We ran r²SCAN on normal spinel Mg2TiO4 (at T = 600 K) and found that its frequency below which phonons contribute 50% of κ_L is 115 1/cm and its frequency below which phonons contribute 90% of κ_L is 289 1/cm.
When orthorhombic GaCrSe3 (Pnma, no. 62) (at T = 300 K) is calculated with r²SCAN, the frequency below which phonons contribute 50% of κ_L is 39 1/cm and the frequency below which phonons contribute 90% of κ_L is 89 1/cm.
We ran r2SCAN+rVV10 on tetragonal KCdSb (P4/nmm, no. 129) (at T = 300 K) and found that its frequency below which phonons contribute 50% of κ_L is 32 1/cm and its frequency below which phonons contribute 90% of κ_L is 110 1/cm.
When 2H-AgGaO2 (at T = 300 K) is calculated with r²SCAN, the frequency below which phonons contribute 50% of κ_L is 90 1/cm and the frequency below which phonons contribute 90% of κ_L is 223 1/cm.